crystal, symmetry, case, theory, "mean fractional linewidth ⟨Γ/ω⟩ at T = 300 K from the phonon BTE (r2SCAN, one element assigned a different mass) [%]", "relative coherence contribution to the lattice thermal conductivity at 300 K (BTE, r2SCAN, one element's mass changed) [%]", four-phonon scattering fraction for heat-carrying modes at 300 K from the Boltzmann transport equation with r2SCAN and an altered atomic mass for one element [%], phonon MFP at 50% κ_L accumulation at 300 K from the r2SCAN BTE with the atomic mass of one element modified [nm]
SrPd3O6, Cmmm, "temperature: 300, mass of: Sr, mass: 300.0", "Boltzmann equation in r²SCAN, with Sr's mass set to 300", 0.53, 0.48, 8.3, 120.4